{"formula": "copper iron chloride (CuFeCl₄)", "sg": "#112", "xc": "r2SCAN", "conventional cell volume (Z = 2) [Å³]": 296.6}
{"formula": "rocksalt BaO", "xc": "HSE06+D3", "volume of the unit cell (8 atoms) [Å³]": 163.0}
{"formula": "CaMgAl intermetallic", "sg": "#189", "xc": "PET-OMat-S (machine-learned potential)", "cell volume V (9 atoms) [Å³]": 231.9}
{"formula": "W₂HCl₅", "sg": "#8", "xc": "r2SCAN+U+rVV10", "unit cell volume (16 atoms) [Å³]": 359.5}
{"formula": "ordered Ge₀.₂₅Si₀.₇₅O₂", "sg": "#47", "xc": "LDA", "unit-cell volume (12 atoms) [Å³]": 97.67}
{"formula": "iron nickel telluride (FeNi₅Te₆)", "sg": "#148", "xc": "SevenNet-0 (machine-learned potential)", "conventional cell volume (hexagonal axes, Z = 3) [Å³]": 662.4, "volume per atom [Å³]": 18.40}
{"formula": "ScAuAg₂ intermetallic", "sg": "#139", "xc": "PET-OMat-S (machine-learned potential)", "volume of the unit cell (Z = 2) [Å³]": 146.9, "volume per atom [Å³]": 18.36}
{"formula": "Hf2RuPdBi2", "sg": "I-42d", "xc": "PBEsol", "unit cell volume (Z = 4) [Å³]": 518.4}
{"formula": "iridium palladium nickel silicide (Ir₂PdNiSi₄)", "sg": "#6", "xc": "MACE-MPA-0 (machine-learned potential)", "volume of the conventional unit cell (8 atoms) [Å³]": 112.3, "volume per atom [Å³]": 14.03}
{"formula": "zirconium niobium chromium nitride (ZrNb₃CrN₅)", "sg": "#44", "xc": "r2SCAN", "volume of the conventional unit cell [Å³]": 214.0, "number of atoms in the cell": 20, "volume per atom [Å³]": 10.70}
{"formula": "RhSbO4", "sg": "Imma", "xc": "r2SCAN", "unit-cell volume (Z = 4) [Å³]": 328.1}
{"formula": "AgGaGeSe₄", "sg": "#82", "xc": "MACE-MPA-0 (machine-learned potential)", "volume of the unit cell [Å³]": 367.9, "number of atoms in the cell": 14, "volume per atom [Å³]": 26.28}
{"formula": "spinel MgV₂O₄", "sg": "#227", "xc": "SCAN", "cell volume (56 atoms) [Å³]": 591.4}
{"formula": "Al₂BN₂As", "sg": "#156", "xc": "PBEsol", "volume of the unit cell [Å³]": 144.4, "number of formula units Z": 2, "volume per atom [Å³]": 12.03}
{"formula": "MgGeO2", "sg": "P3m1", "xc": "PBE", "unit cell volume (8 atoms) [Å³]": 124.2}
{"formula": "tin arsenide (Sn₄As₃)", "sg": "#166", "xc": "r2SCAN+rVV10", "cell volume V (hexagonal axes) [Å³]": 523.5, "number of atoms in the cell": 21}
{"formula": "CuZn", "sg": "P213", "xc": "r2SCAN", "conventional cell volume [Å³]": 102.4, "number of atoms in the cell": 8, "volume per atom [Å³]": 12.80}
{"formula": "Ge₇C", "sg": "#12", "xc": "GFN1-xTB (tight binding)", "cell volume [Å³]": 677.5, "number of formula units Z": 4, "volume per atom [Å³]": 21.17}
{"formula": "Ge5S4Se", "sg": "C2/m", "xc": "r2SCAN", "unit cell volume (20 atoms) [Å³]": 403.8}
{"formula": "strontium molybdenum oxide (SrMoO₃)", "sg": "#12", "xc": "r2SCAN+U", "cell volume [Å³]": 256.6, "number of atoms in the cell": 20}
{"formula": "VOSe", "sg": "#11", "xc": "r2SCAN+rVV10", "unit-cell volume [Å³]": 99.36, "number of atoms in the cell": 6, "volume per atom [Å³]": 16.56}
{"formula": "RuRhPt₂Al₄ intermetallic", "sg": "#99", "xc": "r2SCAN+SOC", "cell volume [Å³]": 110.0, "number of formula units Z": 1}
{"formula": "neptunium palladium silicide (NpPd₂Si₂)", "sg": "#139", "xc": "CHGNet 0.3.0 (machine-learned potential)", "remark": "not the ground state", "unit cell volume [Å³]": 170.2, "number of formula units Z": 2, "volume per atom [Å³]": 17.02}
{"formula": "Ta2WMoC4", "sg": "Pmm2", "xc": "PBEsol", "unit cell volume [Å³]": 86.00, "number of formula units Z": 1}